With r2SCAN+rVV10 with HSE06 band edges, we obtain for Fm-3m MgO(100) on P4/nmm LaOBr(001), fit 2 a valence offset (film less substrate) of 1.45 eV and a conduction offset (film less substrate) of 3.11 eV.

With r2SCAN+rVV10 with HSE06 band edges, we obtain for Pnnm RuP2(010) on P-6c2 BaTiSi3O9(11-20) a valence offset (film less substrate) of 2.93 eV and a conduction offset (film less substrate) of -1.09 eV.

With r2SCAN+rVV10 with HSE06 band edges, we obtain for P21/c Pb2O3(10-1) on P-4m2 AlInAs2(112) [zincblende (110)] a valence offset (film less substrate) of -1.30 eV and a conduction offset (film less substrate) of -0.714 eV.

With r2SCAN+rVV10 with HSE06 band edges, we obtain for P42/mnm SnO2(100) on Pm-3m SrTiO3(100), fit 2 a valence offset (film less substrate) of -1.08 eV and a conduction offset (film less substrate) of -1.56 eV. When the interface of SnO2 with SrTiO3 is measured, the valence band offset is 0.85 eV (SrTiO3's edge is the higher).

Calculations on trigonal BaZnO₂(011̄2) covered by tetragonal PrOBr(001) with r2SCAN+rVV10 with HSE06 band edges (remark: 4f levels left out) yield a valence offset (film less substrate) of -0.33 eV and a conduction offset (film less substrate) of 1.07 eV.

Calculations on tetragonal K₂HgO₂(001) covered by orthorhombic LaAsTe(001) with r2SCAN+rVV10 with HSE06 band edges yield a valence offset (film less substrate) of 3.15 eV and a conduction offset (film less substrate) of 0.317 eV.

Calculations on orthorhombic Sb₂S₃(101) covered by tetragonal PbTiO₃(100) with r2SCAN+rVV10 with HSE06 band edges yield a valence offset (film less substrate) of -1.15 eV and a conduction offset (film less substrate) of -0.08 eV.

With r2SCAN+rVV10 with HSE06 band edges, we obtain for I4/mmm Bi2O2Se(103) on Immm RbO(001) a valence offset (film less substrate) of -0.65 eV.

Calculations on cubic PbSe(111) covered by rhombohedral BaB₂O₄(112̄0) with r2SCAN+rVV10 with HSE06 band edges yield a valence offset (film less substrate) of -3.45 eV.

With r2SCAN+rVV10 with HSE06 band edges, we obtain for P4/nmm SnO(001) on Fd-3m Si(110), fit 3 a valence offset (film less substrate) of 0.278 eV and a conduction offset (film less substrate) of -0.595 eV.

With r2SCAN+rVV10 with dielectric-dependent hybrid r2SCAN band edges, we obtain for tetragonal CuInTe₂(110) covered by cubic AlSb(110) a valence offset (film less substrate) of -0.18 eV.

With r2SCAN+rVV10 with HSE06 band edges, we obtain for hexagonal Si₃N₄(101̄0) covered by trigonal SrMg₂Sb₂(101̄1) a valence offset (film less substrate) of 2.27 eV and a conduction offset (film less substrate) of -2.23 eV.

With r2SCAN+rVV10 with HSE06 band edges, we obtain for orthorhombic SrCaSi(001) covered by HfO₂(010) (Pbca) a valence offset (film less substrate) of -4.29 eV and a conduction offset (film less substrate) of 0.879 eV.

With r2SCAN+rVV10 with HSE06 band edges, we obtain for hexagonal BaTiSi₃O₉(0001) covered by hexagonal InGaO₃(0001) a valence offset (film less substrate) of -0.39 eV and a conduction offset (film less substrate) of -2.16 eV.

With r2SCAN+rVV10 with HSE06 band edges, we obtain for tetragonal CuInS₂(110) covered by cubic TlCl(110) a valence offset (film less substrate) of -1.26 eV and a conduction offset (film less substrate) of -0.182 eV.

With r2SCAN+rVV10 with HSE06 band edges, we obtain for tetragonal TeO₂(100) covered by tetragonal CoF₂(100) a valence offset (film less substrate) of -0.48 eV and a conduction offset (film less substrate) of 0.36 eV.

Calculations on cubic CuCl(110) covered by tetragonal ZnSiAs₂(110) with hybrid DFT (HSE06) (remark: this method missed its lab check) yield a valence offset (film less substrate) of 0.52 eV and a conduction offset (film less substrate) of -0.14 eV.

With r2SCAN+rVV10 with HSE06 band edges, we obtain for cubic BeS(110) covered by hexagonal ZnO(101̄0) a valence offset (film less substrate) of -0.425 eV and a conduction offset (film less substrate) of -1.98 eV.

With r2SCAN+rVV10 with HSE06 band edges, we obtain for cubic Li₂S(111) covered by cubic Mg₂Ge(111) a valence offset (film less substrate) of 2.78 eV and a conduction offset (film less substrate) of -1.12 eV.

Calculations on cubic NaI(100) covered by cubic GaN(100) with r2SCAN+rVV10 with HSE06 band edges yield a valence offset (film less substrate) of 0.27 eV and a conduction offset (film less substrate) of -1.19 eV.

Calculations on tetragonal MgSiAs₂(110) covered by orthorhombic MgB₄(001) with r2SCAN+rVV10 with HSE06 band edges yield a valence offset (film less substrate) of 1.55 eV and a conduction offset (film less substrate) of 0.471 eV.

Calculations on orthorhombic SrCaSi(100) covered by orthorhombic TcP₃(100) with r2SCAN+rVV10 with HSE06 band edges yield a valence offset (film less substrate) of -0.21 eV and a conduction offset (film less substrate) of -0.10 eV.

With r2SCAN+rVV10 with HSE06 band edges, we obtain for orthorhombic RuGa₂(001) covered by rhombohedral Al₂O₃(0001) a valence offset (film less substrate) of -4.01 eV and a conduction offset (film less substrate) of 3.60 eV.

Calculations on cubic BP(110) covered by rhombohedral RbSmO₂(101̄4) with r2SCAN+rVV10 with HSE06 band edges (remark: 4f levels left out) yield a valence offset (film less substrate) of -0.0692 eV and a conduction offset (film less substrate) of 2.87 eV.

Calculations on Ibam Ba2ZnAs2(010) on F-43m GaN(110) with r2SCAN+rVV10 with HSE06 band edges yield a valence offset (film less substrate) of 1.90 eV and a conduction offset (film less substrate) of 0.0125 eV.

Calculations on cubic InP(100) covered by cubic Li₃NbO₄(100), fit 2 with r2SCAN+rVV10 with HSE06 band edges yield a valence offset (film less substrate) of -3.16 eV and a conduction offset (film less substrate) of 0.940 eV.

With r2SCAN+rVV10 with HSE06 band edges, we obtain for cubic CrN(100) covered by cubic NiO(100) a valence offset (film less substrate) of -1.59 eV and a conduction offset (film less substrate) of 1.42 eV.

With r2SCAN+rVV10 with HSE06 band edges, we obtain for P4/mmm TlAlF4(001) on R-3c Al2O3(11-23) a valence offset (film less substrate) of -1.42 eV and a conduction offset (film less substrate) of -4.35 eV.

With r2SCAN+rVV10 with HSE06 band edges, we obtain for Fm-3m SrO(100) on P4/mbm RbAlF4(001) a valence offset (film less substrate) of 3.54 eV and a conduction offset (film less substrate) of -1.34 eV.

With r2SCAN+rVV10 with HSE06 band edges, we obtain for cubic CsPbCl₃(100) covered by cubic Mg₂Sn(111) a valence offset (film less substrate) of 1.36 eV.

With r2SCAN+rVV10 with HSE06 band edges, we obtain for tetragonal Ga₂AsP(001) [zincblende (100)] covered by tetragonal TlSe(110) a valence offset (film less substrate) of -0.41 eV and a conduction offset (film less substrate) of -1.65 eV.

Calculations on monoclinic La₂SiO₅(010) covered by rhombohedral RbYS₂(101̄4) with r2SCAN+rVV10 with HSE06 band edges yield a valence offset (film less substrate) of 1.80 eV and a conduction offset (film less substrate) of -1.22 eV.